{"compound": "Sr4OF6", "space_group": "P42/nmc", "method": "r²SCAN", "electron mass (in the ab plane) [m_e]": 0.59, "electron mass (along c) [m_e]": 0.53}
{"compound": "SrHfO3", "space_group": "Pnma", "system": "Sr migration by the vacancy mechanism, charge: 2, path: the easiest", "method": "HSE06 on a learned potential's paths", "migration barrier [eV]": 3.36}
{"compound": "TmPt2Si", "space_group": "#62", "method": "r²SCAN", "colour CIELAB (L*)": 76, "colour CIELAB (a*)": 0.00, "colour CIELAB (b*)": 1, "colour CIELAB (C*)": 1}
{"compound": "HgCd2S2Se", "space_group": "#156", "method": "LDA", "elastic constant C44 [GPa]": 14.55, "Poisson's ratio (Hill average)": 0.376, "longitudinal speed of sound in a polycrystal [km/s]": 3.690, "transverse speed of sound in a polycrystal [km/s]": 1.643, "elastic Debye temperature [K]": 187.3}
{"compound": "CuBeGaSe3", "space_group": "#8", "method": "r2SCAN+rVV10", "density [g/cm³]": 5.26, "energy above competing phases [meV/atom]": 25, "cohesive energy [eV/atom]": 3.86}
{"compound": "Ca2PdSi3", "space_group": "#191", "method": "r²SCAN", "volume [Å³ per atom]": 20.6}
{"compound": "Ba2Ti6O11N2", "space_group": "#8", "method": "r2SCAN shifted to the HSE06 gap", "refractive index at long wavelengths": 2.32, "electronic permittivity": 5.39, "refractive index at 589 nm": 2.44, "birefringence at long wavelengths": 0.127, "birefringence at 589 nm": 0.178, "Abbe number": 15}
{"compound": "Zn2P2Se6 (zinc phosphorus triselenide)", "space_group": "#148", "method": "r2SCAN + SOC", "valence spin splitting [meV]": 0.00, "valence spin splitting coefficient α [eV Å]": 0.00, "conduction spin splitting [meV]": 0.00, "conduction spin splitting coefficient α [eV Å]": 0.00}
{"compound": "Ca8Rh2Ir", "space_group": "#8", "method": "r²SCAN", "nearest neighbours (Ca–Rh) [Å]": 2.80, "nearest neighbours (Ca–Ir) [Å]": 2.92}
{"compound": "In7Ga2Sn2", "space_group": "#12", "method": "r²SCAN", "remark": "elastically unstable", "elastic constant (C46) [GPa]": -4.0}
{"compound": "CuAg", "space_group": "Fd-3m", "method": "PET-OMAD-S (machine-learned potential)", "lowest optical phonon at the zone centre (negative if imaginary) [cm⁻¹]": 71.01}
{"compound": "Sr3Cu2Ga9", "space_group": "#71", "method": "r²SCAN", "width of hyperbolic range [eV]": 0.00, "mean interband ε2 from 800 to 2500 nm": 46}